| Crystal | Symmetry | System | Theory | Remark | Result | measured |
|---|---|---|---|---|---|---|
| LaB2O4F | Pbca | at 300 K | DFT (r2SCAN) | - | 90% quantile of the κ$_L$-weighted phonon frequency distribution 832 cm⁻¹ | - |
| ordered Cs$_{1.5}$Rb$_{0.5}$CdSn | Pm, No. 6 | - | DFT (r2SCAN) | - | volume 46 Å³/atom | - |
| ordered CdSe$_{0.75}$Te$_{0.25}$ | Cm, No. 8 | - | optB88-vdW | - | volume 32 Å³/atom | - |
| (100)-oriented YRu$_2$CP surface | Cmcm, No. 63 | 3.7 Å slab | r²SCAN+SOC | - | work function φ 4.2 eV | - |
| LaIrAl | Pnma, No. 62 | - | DFT (r2SCAN) | - | L* value 76; CIE 1976 a* coordinate -1; CIELAB b* -2; CIE 1976 a,b chroma 2 | - |
| AgAu$_6$In | Amm2, No. 38 | - | DFT (r2SCAN) | - | Re ε$_r$ at 633 nm wavelength -13; imaginary part of the relative permittivity at 633 nm 7.6 | - |
| amorphous Ti$_{0.7}$Ta$_{0.3}$O$_{2.15}$/GaN insulator-semiconductor interface | - | - | r²SCAN with hybrid band edges | a learned potential made the glass | valence band offset (semiconductor relative to the insulator) 1.025 eV | - |
| LaSbO$_3$ | R3m, No. 160 | - | r²SCAN+SOC | - | valence-band spin-splitting energy 17 meV; magnitude of the conduction-band spin splitting 0.00 meV; conduction band spin splitting parameter α$_c$ 0.13 eV Å | - |
| alpha-PbO2-type GeO$_2$ | Pbcn, No. 60 | nitrogen substitutional on oxygen, in the growth limit that most favours this defect | r²SCAN with HSE06 band edges | - | defect formation energy at the valence band maximum (q = +3) 0.23 eV; defect formation energy at the valence band maximum (q = +2) 0.48 eV; defect formation energy at the valence band maximum (q = +1) 1.50 eV; defect formation energy at the valence band maximum (q = 0) 2.55 eV; defect formation energy at the valence band maximum (q = -1) 5.42 eV | - |
| CrSe | P4/nmm, No. 129 | - | DFT (r2SCAN) | - | density 4.78 g/cm3; energy above the convex hull of competing phases 168 meV/atom; energy of cohesion 3.56 eV per atom | CrSe (P63/mmc): density 6.1 g/cm³ |
| amorphous Ti$_{0.9}$Dy$_{0.1}$O$_{1.95}$/GaN insulator-semiconductor interface | - | - | r²SCAN with hybrid band edges | a learned potential made the glass; this method failed a lab check: barrier for electrons; 4f levels left out | conduction band offset (insulator relative to the semiconductor) 0.607 eV | - |
| Ni$_3$PdPt$_3$ | R$\bar{3}$, No. 148 | - | DFT (r2SCAN) | - | Ni–Pt nearest-neighbor distance 2.56 Å; Ni–Pd nearest-neighbor distance 2.60 Å | - |
| La$_2$Ni$_5$Pt$_5$ | Pmmm, No. 47 | - | DFT (r2SCAN) | - | absolute value of the spin moment μ$_S$ at the Ni site (SOC included) 0.66 Bohr magnetons; absolute value of the spin moment μ$_S$ at the Pt site (SOC included) 0.13 Bohr magnetons; total spin magnetization with SOC 3.36 μB per formula unit | - |
| In$_7$Sn$_2$ | P$\bar{3}$1m, No. 162 | +1.6% isotropic strain within the (11$\bar{2}$0) plane | HSE12s | - | N(E) within ~0.2 eV of E$_F$ 0.415 states/eV per atom; E$_{strained}$ − E$_{unstrained}$ 2.982 meV/atom; average in-plane stress (tensile positive) 1.186 GPa | - |
| NaCuMnSe2 | Cm | - | DFT (r2SCAN) | - | shortest Cu nearest-neighbour distance 2.484 Å; longest Cu bond length in the first coordination shell 2.922 Å | - |
| K$_2$NaIrBr$_6$ | R$\bar{3}$, No. 148 | - | r²SCAN+rVV10 shifted to the HSE06 gap | - | refractive index in the long-wavelength limit 1.92; optical dielectric constant 3.70; refractive index at a wavelength of 589 nm 2.00; optical anisotropy Δn in the long-wavelength limit 0.003; Δn at 589 nm 0.008; Abbe coefficient 15 | - |
| AuNiBi | F$\bar{4}$3m, No. 216 | zinc substitutional on nickel, 1 of 8 replaced | DFT (r2SCAN) | doubtful | N(E) within ~0.4 eV of E$_F$ 0.477 states/eV per atom | - |
| Tl3Pb2NbS6 | C2/m | - | r²SCAN+rVV10 | - | formation energy -0.7 eV per atom | - |
| rubidium potassium plutonium bromide RbK2PuBr6 | P21/c | - | r²SCAN+U | - | magnetisation μ$_{0M}$ 0.15 T | - |
| (010)-oriented eta-AuSn$_4$ surface | Ccce, No. 68 | 17.6 Å slab | vdW-DF-C09 | doubtful | N(E) within ~0.2 eV of E$_F$ 0.524 states/eV per atom | - |
| RhPtZnGa | Pmmm | - | DFT (r2SCAN) | - | Rh 4d PDOS per atom integrated over occupied states 8.6; centre of gravity of the occupied Rh 4d states with respect to the Fermi energy -2.59 eV; Pt 5d PDOS per atom integrated over occupied states 9.1; centre of gravity of the occupied Pt 5d states with respect to the Fermi energy -3.78 eV; Zn 3d PDOS per atom integrated over occupied states 10; centre of gravity of the occupied Zn 3d states with respect to the Fermi energy -7.49 eV | - |
| (10$\bar{1}$3)-oriented LiBaSb surface | P6$_3$/mmc, No. 194 | - | r²SCAN+rVV10 | perhaps lowered by a distortion | γ$_{surf}$ 0.7 J/m² | - |
| LaPdAu$_4$ | F$\bar{4}$3m, No. 216 | - | DFT (r2SCAN) | - | Im ε$_{inter}$ at ħω = 3 eV 7.6; Im ε$_{inter}$ at ħω = 5 eV 7.4 | - |
| K2NaAsI6 | R3 | - | r²SCAN+rVV10 | - | energy above the convex hull 47 meV/atom; energy of cohesion 2.48 eV per atom; density 3.99 g/cm3; formation energy with SOC -0.992 eV per atom | - |